Within r2SCAN, KIr2As2 (I4/mmm) is found to have a cell volume V of 216.3 Å³ and a number of formula units Z of 2.
Within r2SCAN, Sr2SnRuO6 (I4/m) is found to have a unit-cell volume of 257.1 Å³, a number of formula units Z of 2 and a volume per atom of 12.86 Å³.
Within HSE06, PbTi3O7 (R-3m) is found to have a unit cell volume (hexagonal axes, Z = 6) of 744.5 Å³.
PbPtF4 (I4/mcm) was studied in r2SCAN, where its unit cell volume equals 382.3 Å³ and its number of formula units Z equals 4.
Within MACE-MPA-0 (machine-learned potential), PdPt5Sn8 (P2/m) is found to have a unit cell volume of 306.1 Å³ and a number of atoms in the cell of 14.
Within mBEEF, 3C-aluminum nitride is found to have a volume of the conventional unit cell (Z = 4) of 82.64 Å³ and a volume per atom of 10.33 Å³.
Within r²SCAN+U, NiCoFeO4 (Imma) is found to have a unit-cell volume of 286.4 Å³ and a number of formula units Z of 4.
Na2In2Se3Te (C2) was studied in SevenNet-l3i5 (machine-learned potential), where its unit cell volume equals 539.2 Å³ and its number of atoms in the cell equals 16.
Within HSE06, MgCdS2 (Pna21) is found to have a conventional cell volume of 384.6 Å³ and a number of formula units Z of 4.
Rb2NaAlF6 (P-3m1) was studied in PBEsol, where its volume of the conventional unit cell equals 176.3 Å³ and its number of formula units Z equals 1.
VNi3 (Pmmn) was studied in r2SCAN, where its volume of the conventional unit cell equals 86.88 Å³ and its number of atoms in the cell equals 8.
Within optPBE-vdW, Pd7CuAu (Cm) is found to have a unit cell volume of 278.2 Å³ and a number of formula units Z of 2.
Within PBE, cubic BaTiO3 (Pm-3m) is found to have a volume of the conventional unit cell of 65.96 Å³ and a number of formula units Z of 1.
Within r2SCAN, LaRh4Cu (P-6m2) is found to have a cell volume V of 101.5 Å³ and a number of formula units Z of 1.
Within r2SCAN, BaCr2As2 (I4/mmm) is found to have a volume of the unit cell of 226.1 Å³ and a number of formula units Z of 2.
Al3Ni (Pm-3m) was studied in MACE-MPA-0 (machine-learned potential), where its unit cell volume equals 55.14 Å³ and its number of atoms in the cell equals 4.
Within LDA, Fe3NiO (Pm-3m) is found to have a cell volume V (5 atoms) of 50.41 Å³ and a volume per atom of 10.08 Å³.
Co (Fm-3m) was studied in LDA, where its volume of the conventional unit cell equals 40.52 Å³ and its number of atoms in the cell equals 4.
Pa4UOs3 (Im-3m) was studied in r2SCAN, where its conventional cell volume equals 325.9 Å³ and its number of atoms in the cell equals 16.
Within r²SCAN+U, K3MoSbF5 (P-1) is found to have a volume of the conventional unit cell of 427.8 Å³ and a number of formula units Z of 2.
Within r2SCAN, barium hexafluorohafnate (P4_2/mcm) is found to have a volume of the unit cell of 271.8 Å³ and a number of formula units Z of 2.
Within PBE, Gd3Y2Pt2Sb (I-42m) is found to have a cell volume V of 841.9 Å³ and a number of atoms in the cell of 32.
Rb2Pb2Cl3IBr2 (Pmm2) was studied in PBEsol, where its conventional cell volume equals 391.7 Å³ and its number of formula units Z equals 1.
Within r2SCAN, BaTaO2F3 (P4/nmm) is found to have a unit cell volume of 197.5 Å³ and a number of atoms in the cell of 14.